Computed values

Crystal; Space group; Case; Method; Remark; Result; experimental value
HfTi2As; Cmcm; -; DFT (r2SCAN); -; "C11 214 GPa; C12 76.5 GPa; C13 116 GPa; C22 284 GPa; C23 78.3 GPa; C33 216 GPa"; -
Sc2SiS; R-3m; -; HSE06 with spin–orbit coupling; -; "intrinsic σ/τ at 300 K 210 ×10¹⁸ per Ω m s; intrinsic σ/τ at 600 K 210 ×10¹⁸ per Ω m s; intrinsic σ/τ at 900 K 220 ×10¹⁸ per Ω m s"; -
Ba13Sn8Si6As22; I-42m, tetragonal; V_Sn; r2SCAN+rVV10 with HSE06 band edges; -; "zero-phonon line for electron capture in charge state -1 0.77 eV; E_rel (e⁻ capture at q = -1) 0.17 eV; average phonon energy for electron capture in charge state -1 15 meV; lower bound on the Huang–Rhys factor S for electron capture in charge state -1 11.1; configuration-coordinate crossing-point barrier for electron capture by the -1 charge state 0.54 eV; peak emission energy Eem for electron capture at charge -1 (if radiative) 0.60 eV"; -
Y2MgS4; Cmmm; -; r2SCAN+rVV10; -; cell volume per atom 23.1 Å³/atom; -
MnV3S8; P6_3mc, hexagonal; -; DFT (r2SCAN); -; "phonon band center 234 cm^-1; θD (from mean phonon frequency) 449 K; largest gap in the phonon spectrum 44 cm^-1; vibrational energy at 0 K 43.5 meV/atom; mass-specific isochoric heat capacity at 298 K 0.574 J/g·K"; -
CsMoOBr2F3; C2/m; -; the Bethe-Salpeter equation (on r2SCAN's bands); -; "Bethe-Salpeter binding energy Eb of the first singlet exciton 2.222 eV; energy offset ΔE of the lowest optically bright exciton from the lowest singlet state 533 meV; energy difference ΔE between the first non-dark singlet state and the lowest singlet state 533 meV; total oscillator strength f_tot of the first bright exciton 0.47 per nm³; oscillator strength f of the lowest-energy bright exciton, maximized over light polarization 1.4 per nm³; singlet–triplet energy gap ΔEST 281.4 meV"; -
Ga2AlCrO6; R3; -; r2SCAN+U; -; "rms displacement of Ga along c at 298 K 0.061 angstrom; rms thermal displacement of Ga atoms normal to the c axis at 298 K 0.056 angstrom; rms displacement of Al along c at 298 K 0.059 angstrom; rms thermal displacement of Al atoms normal to the c axis at 298 K 0.056 angstrom; rms displacement of Cr along c at 298 K 0.053 angstrom; rms thermal displacement of Cr atoms normal to the c axis at 298 K 0.050 angstrom"; -
Ba4CuAsS3; P6_3/mmc, hexagonal; -; DFT (r2SCAN); -; computed bandgap energy 0.57 eV; -
V4W3Cr; P4/mmm; neutral V vacancy (14-fold site), 32-atom cell, from the pure elements; hybrid DFT (HSE06); doubtful: it includes the strain energy of another functional's geometry; ΔEf 4.42 eV; -
ordered ZnSn0.5Si0.5As2; I-4, tetragonal; -; r2SCAN with spin–orbit coupling; The undoped crystal's own electrons and holes change the coefficient by 10 μV/K or more up to 10¹⁸ per cm³ at 900 K, and the second set's often at heavier doping and lower temperature too. Those values hang on the gap, and on giving electrons and holes the same relaxation time. r2SCAN usually makes a gap too narrow. HSE06 gives these bands a gap of 1.31 eV; "intrinsic σ/τ at 600 K 0.00057 ×10¹⁸ per Ω m s; intrinsic σ/τ at 900 K 0.021 ×10¹⁸ per Ω m s"; -
BeO(10-10) [P6_3mc] on BeSe(100) [F-43m]; -; -; r2SCAN+rVV10 with HSE06 band edges; -; "VBO (BeO relative to BeSe) -4.02 eV; CBO (BeO relative to BeSe) 2.24 eV"; -
amorphous Be0.6Ti0.4O1.4 on 4H-SiC; -; -; r2SCAN with hybrid band edges; a learned potential made the glass; hole tunneling barrier 2.292 eV; -
WRh; Pmma; -; DFT (PBEsol); -; "D(E) averaged from about 0.2 eV below to about 0.2 eV above EF 0.726 states/eV per atom; mean Fermi speed 5.070 10⁵ m/s; modulus of rigidity (Hill average) 163.0 GPa; VRH Young's modulus 418.1 GPa; direction-averaged Drude plasma frequency 6.788 eV; (ρλ)_avg over directions 6.696 10⁻¹⁶ Ω m²"; -
zinc-blende aluminium arsenide; F-43m, cubic; pressurized to 6 GPa; PET-OMAD-S (machine-learned potential); -; "modulus of rigidity (Hill average) 35.65 GPa; VRH Young's modulus 95.00 GPa; elastic tensor component C11 124.0 GPa; elastic tensor component C12 79.75 GPa; elastic tensor component C44 49.08 GPa; isotropic Poisson ratio (VRH) 0.332"; "AlAs (F-43m) at ambient pressure: shear modulus = 44 GPa, Young's modulus = 116 GPa, Poisson's ratio = 0.27; AlAs (zinc blende, F-43m) at ambient pressure: C44 = 57.2 GPa (300 K); AlAs (zincblende, F-43m) at ambient pressure: C11 = 119.9 GPa, C12 = 57 GPa (298 K)"
NaInSb; P1, triclinic; -; PET-OMAD-S (machine-learned potential); -; "modulus of rigidity (Hill average) 8.39 GPa; VRH Young's modulus 22.50 GPa; isotropic Poisson ratio (VRH) 0.341; polycrystalline longitudinal elastic wave velocity vl 2.708 km/s; speed of sound (shear waves, polycrystal) 1.331 km/s; θD from the mean sound velocity 142.7 K"; -
Ni7Ir3; C2/m, monoclinic; -; DFT (r2SCAN); -; "DOS at EF with SOC 1.25 per eV per atom; atomisation energy per atom including spin-orbit effects 5.08 eV atom⁻¹"; -
RbBiF4; Pmmn, orthorhombic; -; DFT (r2SCAN); -; "E above hull 19 meV/atom; atomisation energy per atom 3.85 eV atom⁻¹; density ρ 5.64 g cm⁻³; formation energy with SOC -2.658 eV atom⁻¹"; RbBiF4 (Fm-3m): density = 6.3 g/cm³
Al3In2NAs4; Imm2, orthorhombic; -; SCAN+rVV10; -; formation energy per atom -0.39 eV atom⁻¹; -
Ba2MgSe2Cl2; I4/mmm, tetragonal; lattice parameters set to Ba2MgS2Cl2 values; DFT (r2SCAN); -; "lowest zone-centre optic mode frequency (negative when imaginary) -49.61 cm^-1; average ε∞ 4.101; polarization-averaged long-wavelength refractive index 2.025; birefringence Δn (ne − no) -0.094"; -
Zn2NiTi3O9(10-13); P-3, trigonal; -; DFT (r2SCAN); -; E_surf 1.09 J/m^2; -
RuCd8Sn7Sb8As8; P1, triclinic; -; r2SCAN+rVV10; -; formation energy per atom -0.06 eV atom⁻¹; -
LaCrZr2N4; Cmcm; -; DFT (r2SCAN); metallic, and in good metals electrons carry most of the heat; "bulk-to-shear modulus ratio 1.77; longitudinal elastic wave velocity (vl) 7.11 km/s; transverse sound velocity 4.03 km/s; mean sound velocity vm 4.48 km/s; θD 567 K; κph,min 1.5 W/m-K"; -
YSc2In3Se6; C2/m; -; hybrid DFT (HSE06); -; computed bandgap energy 0.73 eV; -
La4ScMg; P4/mmm, tetragonal; -; DFT (r2SCAN); -; "La 5d orbital occupancy per atom 2.5; centre of gravity of the occupied La 5d states with respect to the Fermi energy -0.97 eV; La 4f orbital occupancy per atom 0.1; centre of gravity of the occupied La 4f states with respect to the Fermi energy -0.62 eV; Sc 3d orbital occupancy per atom 1.6; centre of gravity of the occupied Sc 3d states with respect to the Fermi energy -0.73 eV"; -